Computed values

We ran BLYP on PdTa [#129] and found that its lowest optical phonon at the zone centre (negative if imaginary) is 108.7 cm⁻¹. When Ag2LaSrSb2 [#164] is calculated with DFT (PBEsol), the lowest optical phonon at the zone centre (negative if imaginary) is 54.53 cm⁻¹. We ran DFT (PBEsol) on Pb3Si5Ge8 [#160] and found that its lowest optical phonon at the zone centre (negative if imaginary) is 20.81 cm⁻¹. When CuRhIrTi [#47] is calculated with DFT (PBEsol), the lowest optical phonon at the zone centre (negative if imaginary) is 141.3 cm⁻¹, the electron-phonon coupling constant λ is 0.410 and the electrons' mean free path at 300 K is 4.351 nm. We ran SevenNet-l3i5 (machine-learned potential) on VGe2 [#180] (in the TiGe2 lattice) and found that its lowest optical phonon at the zone centre (negative if imaginary) is 78.59 cm⁻¹. We ran MACE-MPA-0 (machine-learned potential) on VTi2Si2 [#127] (uniaxially strained by +1% along [110], zero transverse strain) and found that its lowest optical phonon at the zone centre (negative if imaginary) is 121.6 cm⁻¹. When AgPtB2F8 [#164] is calculated with SevenNet-l3i5 (machine-learned potential), the lowest optical phonon at the zone centre (negative if imaginary) is -122.3 cm⁻¹. When KLiO [#160] is calculated with MACE-MPA-0 (machine-learned potential), the lowest optical phonon at the zone centre (negative if imaginary) is 155.4 cm⁻¹. When CrIn2O6 [#121] is calculated with DFT (PBEsol), the lowest optical phonon at the zone centre (negative if imaginary) is 71.62 cm⁻¹, the mean electronic relative permittivity is 5.082, the long-wavelength refractive index (mean over directions) is 2.254 and the birefringence (extraordinary less ordinary index) is -0.008. We ran HSE06 hybrid DFT on SiGe [Amm2] (+1.5% shear strain between [100] and [001]) and found that its lowest optical phonon at the zone centre (negative if imaginary) is 75.66 cm⁻¹. When FeRuBaO6 [#149] is calculated with DFT (PBEsol) (remark: doubtful), the lowest optical phonon at the zone centre (negative if imaginary) is 92.56 cm⁻¹. When LiTi [#129] is calculated with DFT (PBEsol), the lowest optical phonon at the zone centre (negative if imaginary) is 130.8 cm⁻¹.